| compound | symmetry | theory | result | expt. |
|---|---|---|---|---|
| Ba3Sn4Bi | Cmcm | r2SCAN+rVV10 | shear modulus 22 GPa; Young's modulus 54 GPa | - |
| h-TmFeO3 | - | r2SCAN+U | shear modulus 81.5 GPa; Young's modulus 213 GPa; Poisson ratio 0.30; density 7.50 g/cm³; bulk modulus −V(∂P/∂V) 180 GPa; universal anisotropy 0.19 | TmFeO3 (Pnma): density = 8.155 g/cm³ (single crystal, X-ray density, X-ray diffraction) |
| Zr2Ta3Ge4 | P21/c | DFT (r2SCAN) | shear modulus 101 GPa; Young's modulus 253 GPa; Poisson ratio 0.26; density 10.8 g/cm³; bulk modulus −V(∂P/∂V) 174 GPa; universal anisotropy 0.10 | - |
| LiTa4Se8 | C2/m | r2SCAN+rVV10 | shear modulus 35 GPa; Young's modulus 87 GPa | - |
| rock-salt VC | Fm-3m | DFT (r2SCAN) | shear modulus 229 GPa; Young's modulus 555 GPa | shear modulus = 157 GPa (298 K), Young's modulus = 434 GPa (ceramic, 298 K, self-bonded sintered compact) |
| NH4Be2(BO3)F2 | R3 | r2SCAN+rVV10 | shear modulus 40.9 GPa; Young's modulus 99.6 GPa; Poisson ratio 0.22; density 2.06 g/cm³; bulk modulus −V(∂P/∂V) 33.7 GPa; universal anisotropy 5.7 | - |
| LaMgGe | P4/nmm | DFT (r2SCAN) | shear modulus 43 GPa; Young's modulus 104 GPa | - |
| CaZnPb | P63/mmc | DFT (r2SCAN) | shear modulus 27.6 GPa; Young's modulus 67.6 GPa; Poisson ratio 0.22; density 6.62 g/cm³; bulk modulus −V(∂P/∂V) 35.7 GPa; universal anisotropy 0.71 | - |
| Zr2WMn3 | R-3m | DFT (r2SCAN) | shear modulus 75.4 GPa; Young's modulus 192 GPa; Poisson ratio 0.27; density 9.16 g/cm³; bulk modulus −V(∂P/∂V) 141 GPa; universal anisotropy 0.24 | - |
| Nb2PtCu | P4/mmm | DFT (r2SCAN) | shear modulus 75.1 GPa; Young's modulus 201 GPa; Poisson ratio 0.34; density 11.9 g/cm³; bulk modulus −V(∂P/∂V) 208 GPa; universal anisotropy 2.1 | - |
| V4GaC2Sb | P-6m2 | DFT (r2SCAN) | shear modulus 74.9 GPa; Young's modulus 195 GPa; Poisson ratio 0.30; density 6.84 g/cm³; bulk modulus −V(∂P/∂V) 161 GPa; universal anisotropy 0.17 | - |
| La2PtCu3Ge4 | P-4m2 | DFT (r2SCAN) | shear modulus 45.6 GPa; Young's modulus 120 GPa; Poisson ratio 0.31; density 8.58 g/cm³; bulk modulus −V(∂P/∂V) 108 GPa; universal anisotropy 0.21 | - |
| DyNiC2 | Amm2 | DFT (r2SCAN) | shear modulus 107 GPa; Young's modulus 265 GPa; Poisson ratio 0.24; density 8.48 g/cm³; bulk modulus −V(∂P/∂V) 162 GPa; universal anisotropy 0.37 | - |
| V3Ni2Ge | Fd-3m | DFT (r2SCAN) | shear modulus 101 GPa; Young's modulus 256 GPa | - |
| GeSbSe | C2/m | r2SCAN+rVV10 | shear modulus 15.0 GPa; Young's modulus 37.6 GPa; Poisson ratio 0.25; density 5.34 g/cm³; bulk modulus −V(∂P/∂V) 23.5 GPa; universal anisotropy 2.1 | - |
| Tl2Cd7Te10 | C2 | r2SCAN+rVV10 | shear modulus 13 GPa; Young's modulus 34 GPa | - |